r2SCAN shifted to the HSE06 gap predicts that MgP$_{2}$O$_{6}$ (C2/c) has a refractive index at long wavelengths of 1.57, an electronic permittivity of 2.48, a refractive index at 589 nm of 1.58, a birefringence at long wavelengths of 0.020, a birefringence at 589 nm of 0.020 and a Abbe number of 89. As measured, MgP2O6 (amorphous) has a refractive index of 1.4974 (at 546.06 nm, melt-quenched glass).
r2SCAN predicts that La3Ga2Ge2 (C2/m) has an elastic constant (C11) of 137 GPa, an elastic constant (C12) of 28.8 GPa, an elastic constant (C13) of 31.4 GPa, an elastic constant (C22) of 127 GPa, an elastic constant (C23) of 52.7 GPa and an elastic constant (C33) of 119 GPa.
r2SCAN+U predicts that SrAgCu$_{2}$F$_{8}$ (I-4) has a volume of 13.4 Å³ per atom.
r2SCAN predicts that melanothallite (Cu$_{2}$OCl$_{2}$) (at a temperature of 600 K) has a lattice thermal conductivity of 2.0 W/(m K), an isotopically pure lattice thermal conductivity of 2.0 W/(m K), a lattice thermal conductivity in 100 nm grains of 1.7 W/(m K), a lattice thermal diffusivity of 0.87 mm²/s, an isochoric heat capacity of 2.26 MJ/(m³ K) and a heat capacity weighted anharmonic linewidth percent of frequency of 5.0.
r2SCAN+rVV10 predicts that the Cd(0001)–pseudobrookite-type Ta$_{3}$N$_{5}$(011) interface (remark: this method failed its lab check) has a work of separation of 0.73 J/m², a work of adhesion (at most twice the metal's surface energy) of 0.73 J/m² and a contact angle of 54 degrees.
HSE06 gives Li at the Zn position in ordered ZnTe$_{0.5}$Se$_{0.5}$ (Cm) (position 2a, x/a = 0.75, y/b = 0, z/c = 0.22) a transition level above valence band (0/-1) of 0.05 eV and a transition level below conduction band (0/-1) of 2.05 eV.
r2SCAN+rVV10 gives Rb$_{3}$Y$_{2}$PaS$_{6}$ (C2/m) a largest spin moment within a sphere of 1.05 μB.
r2SCAN+rVV10 gives Rh(001) on LiTaO3(11−20) (lithium niobate structure) a spacing of 1.52 Å.